compound	symmetry	case	method	volume per atom [Å3/atom]
MnScN2	C2/m, no. 12	-	r2SCAN	10
Cs5AgBi2	R-3m, no. 166	-	r2SCAN+rVV10	47
ScTaZn4	P6_3mc, no. 186	-	r2SCAN+SOC	15
Sn2TiS2Se4	P-3m1, no. 164	-1.5% (0001) biaxial strain	MACE-MPA-0+D3(BJ) (machine-learned potential)	23